First-principles data

r2SCAN+rVV10 predicts that MoC(10-10) on NbAs2(20-1) has an interface separation energy of 2.68 J/m^2, a shortest distance across the interface of 1.91 Å and a V_CPD of 0.55 eV.
r2SCAN+rVV10 gives Fm-3m BaSe(100) on Pa-3 MgTe2(100) an interface separation energy of 0.331 J/m^2, a shortest distance across the interface of 3.17 Å and an interface dipole of -0.571 eV.
r2SCAN+rVV10 gives Bi2Te2S(0001) on Ge4As2Te7(0001) an interface separation energy of 0.32 J/m^2 and a shortest distance across the interface of 3.93 Å.
r2SCAN+rVV10 gives I-42d SiO2(110) on P4/mmm TlAlF4(001) an interface separation energy of 1.15 J/m^2, a shortest distance across the interface of 1.70 Å and an interface dipole of 3.30 eV.